{"compound": "Sc9B", "space_group": "#166", "method": "DFT-r2SCAN", "cell volume V (hexagonal axes) [Å³]": 696.0, "number of atoms in the cell": 30}
{"compound": "D0a NbNi3", "method": "AM05", "unit cell volume (Z = 2) [Å³]": 95.46}
{"compound": "Ta4NiCo", "space_group": "I422", "method": "DFT (LDA)", "conventional cell volume [Å³]": 177.8, "number of atoms in the cell": 12}
{"compound": "PrZrCl7", "space_group": "P-1", "method": "r2SCAN+rVV10", "volume of the conventional unit cell [Å³]": 1980, "number of atoms in the cell": 72}